* trigonal Sn₃Se₄Te₂ (#164), +0.8% uniaxial strain along [11-20]: r2SCAN+D3(BJ) lattice constant a 3.918 Å, lattice constant c 19.08 Å, density 6.037 g/cm³, mean distance to the nearest neighbour 2.773 Å, shortest distance from Sn to its first shell of neighbours 2.732 Å, longest distance from Sn to its first shell of neighbours 2.905 Å
* orthorhombic dinitrogen monoxide (#62): HSE06+D3 (remark: doubtful: two programs disagree under rev-vdW-DF2) lattice constant a 6.099 Å
* monoclinic PrScPt₂Ge₂ (#12): GGA-PBEsol lattice constant a 7.535 Å, lattice constant b 4.339 Å, lattice constant c 6.880 Å, density 10.65 g/cm³, mean distance to the nearest neighbour 2.680 Å, mean distance from Pr to its 14 nearest neighbours 3.244 Å
* cubic LiNbIrAl (#216): GGA-PBEsol lattice constant a 6.115 Å, density 9.266 g/cm³, mean distance to the nearest neighbour 2.648 Å
* tetragonal HfGaSb (#129): r2SCAN meta-GGA lattice constant a 3.847 Å, lattice constant c 8.593 Å, density 9.662 g/cm³, mean distance to the nearest neighbour 2.836 Å, mean distance from Hf to its 9 nearest neighbours 2.945 Å
* orthorhombic Nb₅B₆ (#65): r2SCAN meta-GGA lattice constant a 3.154 Å, lattice constant b 22.79 Å, lattice constant c 3.304 Å, density 7.402 g/cm³, mean distance to the nearest neighbour 2.098 Å, shortest distance from Nb to its first shell of neighbours 2.371 Å
* rhombohedral Ca₂BiSbO₆ (#148), Sn at the Sb position, 1 in 4: r2SCAN meta-GGA lattice constant a 5.862 Å, lattice constant c 14.16 Å, mean distance from the doped site to its 6 nearest neighbours 2.063 Å, change in volume per atom -0.185 %
* monoclinic CdGa₄P₄S (#8): r2SCAN meta-GGA lattice constant a 6.731 Å, lattice constant b 3.886 Å, lattice constant c 16.30 Å